Calculated properties

rhombohedral titanium trifluoride; r2SCAN meta-GGA; unit-cell volume (hexagonal axes, Z = 6) 342.5 Å³
GeH2Mg2O5 [Imm2]; GGA-PBEsol; unit-cell volume (40 atoms) 492.5 Å³
Ga2HfIr2TiZn2 [P-4m2]; SG4; unit-cell volume 118.8 Å³; number of formula units Z 1
B2BaS4 [Cc]; r2SCAN meta-GGA; unit-cell volume (28 atoms) 606.2 Å³